First-principles data

Within r2SCAN, Ba3Bi2PuO9 in P-3m1 is found to have a net moment of 0.00 μB/formula unit.
Within r2SCAN+rVV10, SnMgNaKSe4 in P2/c is found to have a net moment of 0.00 μB/formula unit.